First-principles data

- monoclinic Al4GeO8 in C2/m, native O interstitial (O_i), defect formation energy minimized over growth conditions: r²SCAN with HSE06 band edges E_f(q = +1, E_F = E_VBM) 2.15 eV, E_f(q = 0, E_F = E_VBM) 3.48 eV, E_f(q = -1, E_F = E_VBM) 5.96 eV, E_f(q = -2, E_F = E_VBM) 9.04 eV
- orthorhombic Au6InMg5 in Immm: r2SCAN meta-GGA nearest-neighbour bond length d(Mg–Au) 2.79 angstrom, nearest-neighbour bond length d(Au–In) 2.92 angstrom
- monoclinic F8PuRbSn2 in P2/m: r²SCAN+rVV10 electric field gradient V_zz at Rb -4.05 ×10²¹ V/m², (V_xx − V_yy)/V_zz at the Rb site 0.07, Rb quadrupolar coupling magnitude 13.1 MHz, highest NQR transition frequency for Rb 6.53 MHz, electric field gradient V_zz at Sn -20.7 ×10²¹ V/m², (V_xx − V_yy)/V_zz at the Sn site 0.01
- orthorhombic CsPuSe3Zn in Cmcm: r²SCAN+rVV10 shifted to the HSE06 gap calculated absorption onset energy minus bandgap 0.58 eV, absorption threshold for vertical transitions at α = 10 μm⁻¹ 2.77 eV, direct absorption coefficient at 589 nm 0.00 per μm, η_max of an ideal 0.5 μm thick solar cell (direct transitions only) 9.5 %
- orthorhombic AgCNS in Pnnm, +1.5% (001) biaxial strain, out-of-plane dimension fixed: DFT (PBEsol) E_strained − E_unstrained 0.759 meV/atom, mean in-plane stress (negative in compression) 0.363 GPa
- tetragonal NbO6ScSn in P42nm, Mössbauer signal from 119Sn nuclei: r2SCAN meta-GGA Sn isomer shift δ (vs. CaSnO3 or SnO2) 0.05 mm/s, quadrupole splitting (QS) at the Sn site 0.37 mm/s, electric field gradient V_zz at Sn -4.42 ×10²¹ V/m², (V_xx − V_yy)/V_zz at the Sn site 0.00
- MgCd3Se4 in P-43m, interstitial Se, in the growth that favours it most: r²SCAN+rVV10 with HSE06 band edges formation energy with the Fermi level at midgap 1.61 eV
- monoclinic BiMnO6W in Cc, absolute temperature 300 K: r²SCAN+U frequency at 50% cumulative lattice thermal conductivity 48 cm^-1, frequency at 90% cumulative lattice thermal conductivity 251 cm^-1